Q: What does r²SCAN give for TcKCl₆ (R3̄m, No. 166)?
A: The lattice parameter a is 9.260 Å, the lattice constant c is 8.388 Å, the crystal density is 2.797 g cm⁻³, the mean nearest-neighbour distance is 2.445 Å, the minimum first-shell distance around Cl is 2.305 Å and the longest Cl bond length in the first coordination shell is 2.305 Å.